With r²SCAN+U, we obtain for SrCoF4 [I41/a] an avg. Bader charge (Sr) of 1.73 e, an avg. Bader charge (Co) of 1.52 e and an avg. Bader charge (F) of -0.81 e.

Calculations on La8BiSe7 [Fm-3m, no. 225] with DFT (r2SCAN) yield a ratio of the two largest principal plasma energies (smaller/larger) of 1, a planar-surface α_s of 52 %, a visible light transmittance of a film 10 nm thick of 65 %, a plasmonic quality factor −ε_1/ε_2 at 633 nm of 0.00, a reflectivity R(λ = 633 nm) of 16 % and a polarization-dependent reflectance difference (633 nm) of 0 points.

Calculations on RbUBr5 [C2/c] with r²SCAN+U yield a net magnetic moment μ of 0.00 Bohr magnetons per atom.

With r²SCAN+rVV10 with HSE06 band edges, we obtain for the InSe(0001) [P-6m2]/rhombohedral KTbS2(0001) interface (remark: 4f levels left out) a valence band offset ΔE_v (positive if lower in the substrate) of -1.14 eV and a conduction band offset ΔE_c (positive if lower in the substrate) of -3.17 eV.

With DFT (r2SCAN), we obtain for Ba3CdPu2O9 [P-3m1, no. 164] a formation enthalpy of -2.90 eV per atom.

With DFT (r2SCAN), we obtain for BaYON [Pca21, no. 29] a shear modulus G of 19.6 GPa, a Young modulus of 53.9 GPa, a Poisson's ratio σ of 0.38, a crystal density of 5.07 g/cm3, a hydrostatic bulk modulus of 63.9 GPa and an elastic anisotropy (universal index) of 3.2.

With r²SCAN+rVV10, we obtain for the (101) surface of Be5Te3Se2 [I-4m2] a surface energy of 0.69 J/m2.

With DFT (r2SCAN), we obtain for the 193Ir Mössbauer spectrum of Er4Ir7Ge6 [Im-3m] an average isomer shift relative to Ir metal of -0.20 mm/s.